DFT results

We ran DFT (r2SCAN) on Mn2AsP [Pmma] and found that its electric field gradient (EFG) V_zz at arsenic nuclei is 2.24 ×10²¹ V/m², its As quadrupolar asymmetry parameter η_Q is 0.27, its magnitude of e²qQ/h at the As site is 16.9 MHz, its highest ν_NQR(As) is 8.54 MHz, its electric field gradient (EFG) V_zz at phosphorus nuclei is 0.60 ×10²¹ V/m² and its P quadrupolar asymmetry parameter η_Q is 0.23.
We ran r2SCAN+rVV10 on calcium monocarbide [C2/m, No. 12] and found that its electric field gradient (EFG) V_zz at calcium nuclei is -2.61 ×10²¹ V/m², its Ca quadrupolar asymmetry parameter η_Q is 0.68, its magnitude of e²qQ/h at the Ca site is 2.57 MHz, its highest ν_NQR(Ca) is 0.524 MHz, its electric field gradient (EFG) V_zz at carbon nuclei is -6.21 ×10²¹ V/m² and its C quadrupolar asymmetry parameter η_Q is 0.04.
We ran DFT (r2SCAN) on antiperovskite La3SnC and found that its electric field gradient (EFG) V_zz at lanthanum nuclei is -35.8 ×10²¹ V/m², its La quadrupolar asymmetry parameter η_Q is 0.00, its magnitude of e²qQ/h at the La site is 178 MHz, its highest ν_NQR(La) is 38.2 MHz, its electric field gradient (EFG) V_zz at tin nuclei is 0.00 ×10²¹ V/m² and its electric field gradient (EFG) V_zz at carbon nuclei is 0.00 ×10²¹ V/m².
We ran DFT (r2SCAN) on barium hexafluoroiridate(IV) [R-3, No. 148] and found that its electric field gradient (EFG) V_zz at barium nuclei is -4.75 ×10²¹ V/m², its Ba quadrupolar asymmetry parameter η_Q is 0.51, its magnitude of e²qQ/h at the Ba site is 27.1 MHz, its highest ν_NQR(Ba) is 14.1 MHz, its electric field gradient (EFG) V_zz at fluorine nuclei is 17.4 ×10²¹ V/m² and its F quadrupolar asymmetry parameter η_Q is 0.20.
We ran DFT (r2SCAN) on Sm3Rh4Sn13 [Pm-3n] and found that its electric field gradient (EFG) V_zz at rhodium nuclei is 1.60 ×10²¹ V/m² and its Rh quadrupolar asymmetry parameter η_Q is 0.00.
When NiCr3(OH)6Cl2 [R-3m, No. 166] is calculated with r2SCAN+U, the electric field gradient (EFG) V_zz at hydrogen nuclei is 3.76 ×10²¹ V/m², the H quadrupolar asymmetry parameter η_Q is 0.02, the magnitude of e²qQ/h at the H site is 0.260 MHz, the highest ν_NQR(H) is 0.196 MHz, the electric field gradient (EFG) V_zz at chlorine nuclei is 1.46 ×10²¹ V/m² and the Cl quadrupolar asymmetry parameter η_Q is 0.00.
When Cu2ScSb2O4Se2 [I4/mmm] is calculated with r2SCAN+rVV10, the electric field gradient (EFG) V_zz at oxygen nuclei is 5.98 ×10²¹ V/m², the O quadrupolar asymmetry parameter η_Q is 0.87, the magnitude of e²qQ/h at the O site is 3.70 MHz and the highest ν_NQR(O) is 1.00 MHz.
We ran DFT (r2SCAN) on TiNiAl [P-62m] and found that its electric field gradient (EFG) V_zz at titanium nuclei is 1.67 ×10²¹ V/m², its Ti quadrupolar asymmetry parameter η_Q is 0.54, its magnitude of e²qQ/h at the Ti site is 9.96 MHz, its highest ν_NQR(Ti) is 2.07 MHz, its electric field gradient (EFG) V_zz at aluminum nuclei is 1.18 ×10²¹ V/m² and its Al quadrupolar asymmetry parameter η_Q is 0.12.
When Pd5Pt2Cu [I4/mmm] is calculated with DFT (r2SCAN), the electric field gradient (EFG) V_zz at copper nuclei is 0.81 ×10²¹ V/m², the Cu quadrupolar asymmetry parameter η_Q is 0.00, the magnitude of e²qQ/h at the Cu site is 4.29 MHz and the highest ν_NQR(Cu) is 2.15 MHz.
We ran DFT (r2SCAN) on CuPSe3 [P42/mnm, No. 136] and found that its electric field gradient (EFG) V_zz at copper nuclei is -1.27 ×10²¹ V/m², its Cu quadrupolar asymmetry parameter η_Q is 0.00, its magnitude of e²qQ/h at the Cu site is 6.78 MHz, its highest ν_NQR(Cu) is 3.39 MHz, its electric field gradient (EFG) V_zz at phosphorus nuclei is -1.97 ×10²¹ V/m² and its P quadrupolar asymmetry parameter η_Q is 0.38.
We ran DFT (r2SCAN) on bismuth zinc titanate [P4mm, No. 99] and found that its electric field gradient (EFG) V_zz at bismuth nuclei is 20.1 ×10²¹ V/m², its Bi quadrupolar asymmetry parameter η_Q is 0.99, its magnitude of e²qQ/h at the Bi site is 205 MHz, its highest ν_NQR(Bi) is 31.3 MHz, its electric field gradient (EFG) V_zz at zinc nuclei is -6.69 ×10²¹ V/m² and its Zn quadrupolar asymmetry parameter η_Q is 0.00.
When HfPTe [Immm, No. 71] is calculated with DFT (r2SCAN), the electric field gradient (EFG) V_zz at hafnium nuclei is 12.1 ×10²¹ V/m², the Hf quadrupolar asymmetry parameter η_Q is 0.93, the magnitude of e²qQ/h at the Hf site is 988 MHz, the highest ν_NQR(Hf) is 192 MHz, the electric field gradient (EFG) V_zz at phosphorus nuclei is 8.02 ×10²¹ V/m² and the P quadrupolar asymmetry parameter η_Q is 0.21.
When BaAg2O3 [Pmmn] is calculated with DFT (r2SCAN), the electric field gradient (EFG) V_zz at silver nuclei is 9.82 ×10²¹ V/m², the Ag quadrupolar asymmetry parameter η_Q is 0.82, the electric field gradient (EFG) V_zz at barium nuclei is -4.59 ×10²¹ V/m², the Ba quadrupolar asymmetry parameter η_Q is 0.49, the magnitude of e²qQ/h at the Ba site is 26.2 MHz and the highest ν_NQR(Ba) is 13.6 MHz.
We ran DFT (r2SCAN) on Sc3MgAg2 [P4/mmm, No. 123] and found that its electric field gradient (EFG) V_zz at magnesium nuclei is 0.11 ×10²¹ V/m², its Mg quadrupolar asymmetry parameter η_Q is 0.00, its magnitude of e²qQ/h at the Mg site is 0.521 MHz, its highest ν_NQR(Mg) is 0.156 MHz, its electric field gradient (EFG) V_zz at silver nuclei is -1.22 ×10²¹ V/m² and its Ag quadrupolar asymmetry parameter η_Q is 0.00.
We ran r2SCAN+U on K4Ac3PuO8 [R-3m, No. 166] and found that its electric field gradient (EFG) V_zz at actinium nuclei is 46.0 ×10²¹ V/m² and its Ac quadrupolar asymmetry parameter η_Q is 0.28.
When YMg3Cu3 [P63/m, No. 176] is calculated with DFT (r2SCAN), the electric field gradient (EFG) V_zz at yttrium nuclei is -0.90 ×10²¹ V/m², the Y quadrupolar asymmetry parameter η_Q is 0.00, the electric field gradient (EFG) V_zz at magnesium nuclei is 0.49 ×10²¹ V/m², the Mg quadrupolar asymmetry parameter η_Q is 0.25, the magnitude of e²qQ/h at the Mg site is 2.34 MHz and the highest ν_NQR(Mg) is 0.694 MHz.
We ran DFT (r2SCAN) on CrCo2Rh9 [P4/mmm, No. 123] and found that its electric field gradient (EFG) V_zz at chromium nuclei is -0.17 ×10²¹ V/m², its Cr quadrupolar asymmetry parameter η_Q is 0.00, its magnitude of e²qQ/h at the Cr site is 0.624 MHz, its highest ν_NQR(Cr) is 0.312 MHz, its electric field gradient (EFG) V_zz at cobalt nuclei is 3.57 ×10²¹ V/m² and its Co quadrupolar asymmetry parameter η_Q is 0.00.
We ran DFT (r2SCAN) on Mg8Ir2Ag [C2/m, No. 12] and found that its electric field gradient (EFG) V_zz at silver nuclei is -4.95 ×10²¹ V/m² and its Ag quadrupolar asymmetry parameter η_Q is 0.90.
We ran r2SCAN+U on manganese dioxide [Pbcn, No. 60] and found that its electric field gradient (EFG) V_zz at manganese nuclei is 0.62 ×10²¹ V/m², its Mn quadrupolar asymmetry parameter η_Q is 0.82, its magnitude of e²qQ/h at the Mn site is 4.98 MHz, its highest ν_NQR(Mn) is 1.36 MHz, its electric field gradient (EFG) V_zz at oxygen nuclei is -10.7 ×10²¹ V/m² and its O quadrupolar asymmetry parameter η_Q is 0.27.
When Y3Mg3NiPt2 [P-62m, No. 189] is calculated with DFT (r2SCAN), the electric field gradient (EFG) V_zz at nickel nuclei is 1.03 ×10²¹ V/m², the Ni quadrupolar asymmetry parameter η_Q is 0.00, the magnitude of e²qQ/h at the Ni site is 4.05 MHz and the highest ν_NQR(Ni) is 2.03 MHz.
When Sc3RhGaAl2Sn2 [Amm2, No. 38] is calculated with DFT (r2SCAN), the electric field gradient (EFG) V_zz at rhodium nuclei is -2.32 ×10²¹ V/m², the Rh quadrupolar asymmetry parameter η_Q is 0.14, the electric field gradient (EFG) V_zz at gallium nuclei is -8.01 ×10²¹ V/m², the Ga quadrupolar asymmetry parameter η_Q is 0.13, the magnitude of e²qQ/h at the Ga site is 33.1 MHz and the highest ν_NQR(Ga) is 16.6 MHz.
When K8HBr3Cl4 [R-3m] is calculated with r2SCAN+rVV10, the electric field gradient (EFG) V_zz at hydrogen nuclei is 0.006 ×10²¹ V/m², the H quadrupolar asymmetry parameter η_Q is 0.00, the magnitude of e²qQ/h at the H site is 0.0004 MHz, the highest ν_NQR(H) is 0.0003 MHz, the electric field gradient (EFG) V_zz at bromine nuclei is -1.24 ×10²¹ V/m² and the Br quadrupolar asymmetry parameter η_Q is 0.09.
We ran DFT (r2SCAN) on BiZn2ScO6 [R3, No. 146] and found that its electric field gradient (EFG) V_zz at bismuth nuclei is 2.77 ×10²¹ V/m², its Bi quadrupolar asymmetry parameter η_Q is 0.00, its magnitude of e²qQ/h at the Bi site is 28.2 MHz, its highest ν_NQR(Bi) is 4.70 MHz, its electric field gradient (EFG) V_zz at scandium nuclei is 0.80 ×10²¹ V/m² and its Sc quadrupolar asymmetry parameter η_Q is 0.00.
When NiV2Se4S2 [C2/m, No. 12] is calculated with r2SCAN+rVV10, the electric field gradient (EFG) V_zz at nickel nuclei is -7.32 ×10²¹ V/m², the Ni quadrupolar asymmetry parameter η_Q is 0.32, the magnitude of e²qQ/h at the Ni site is 28.7 MHz, the highest ν_NQR(Ni) is 14.6 MHz, the electric field gradient (EFG) V_zz at vanadium nuclei is 2.33 ×10²¹ V/m² and the V quadrupolar asymmetry parameter η_Q is 0.51.
When CaLa2ScBi4 [P2/m, No. 10] is calculated with r2SCAN+rVV10, the electric field gradient (EFG) V_zz at calcium nuclei is 0.12 ×10²¹ V/m², the Ca quadrupolar asymmetry parameter η_Q is 0.29, the magnitude of e²qQ/h at the Ca site is 0.121 MHz, the highest ν_NQR(Ca) is 0.026 MHz, the electric field gradient (EFG) V_zz at scandium nuclei is -0.42 ×10²¹ V/m² and the Sc quadrupolar asymmetry parameter η_Q is 0.35.
We ran DFT (r2SCAN) on Ba2Mg5Ag3 [Ibam, No. 72] and found that its electric field gradient (EFG) V_zz at barium nuclei is -1.37 ×10²¹ V/m², its Ba quadrupolar asymmetry parameter η_Q is 0.88, its magnitude of e²qQ/h at the Ba site is 7.84 MHz and its highest ν_NQR(Ba) is 4.40 MHz.
We ran DFT (r2SCAN) on Y2HfP3 [I4/mmm] and found that its electric field gradient (EFG) V_zz at yttrium nuclei is 2.45 ×10²¹ V/m², its Y quadrupolar asymmetry parameter η_Q is 0.00, its electric field gradient (EFG) V_zz at hafnium nuclei is -18.2 ×10²¹ V/m², its Hf quadrupolar asymmetry parameter η_Q is 0.00, its magnitude of e²qQ/h at the Hf site is 1482 MHz and its highest ν_NQR(Hf) is 318 MHz.
We ran DFT (r2SCAN) on CuZn7 [Fm-3m, No. 225] and found that its electric field gradient (EFG) V_zz at copper nuclei is 0.00 ×10²¹ V/m².
When Nb4Pt5Ge5 [I-4] is calculated with DFT (r2SCAN), the electric field gradient (EFG) V_zz at niobium nuclei is 1.29 ×10²¹ V/m², the Nb quadrupolar asymmetry parameter η_Q is 0.38, the magnitude of e²qQ/h at the Nb site is 9.95 MHz and the highest ν_NQR(Nb) is 1.64 MHz.
When Cs3As5O9 [P31m, No. 157] is calculated with DFT (r2SCAN), the electric field gradient (EFG) V_zz at cesium nuclei is 1.02 ×10²¹ V/m², the Cs quadrupolar asymmetry parameter η_Q is 0.55, the magnitude of e²qQ/h at the Cs site is 0.084 MHz and the highest ν_NQR(Cs) is 0.017 MHz.
When KCdCrF6 [P-31c, No. 163] is calculated with r2SCAN+U, the electric field gradient (EFG) V_zz at potassium nuclei is -0.71 ×10²¹ V/m², the K quadrupolar asymmetry parameter η_Q is 0.00, the magnitude of e²qQ/h at the K site is 1.04 MHz, the highest ν_NQR(K) is 0.520 MHz, the electric field gradient (EFG) V_zz at cadmium nuclei is 6.96 ×10²¹ V/m² and the Cd quadrupolar asymmetry parameter η_Q is 0.00.
We ran r2SCAN+rVV10 on NaBaLaCl6 [P-31c, No. 163] and found that its electric field gradient (EFG) V_zz at sodium nuclei is -0.011 ×10²¹ V/m², its Na quadrupolar asymmetry parameter η_Q is 0.00, its magnitude of e²qQ/h at the Na site is 0.028 MHz, its highest ν_NQR(Na) is 0.014 MHz, its electric field gradient (EFG) V_zz at barium nuclei is 1.12 ×10²¹ V/m² and its Ba quadrupolar asymmetry parameter η_Q is 0.00.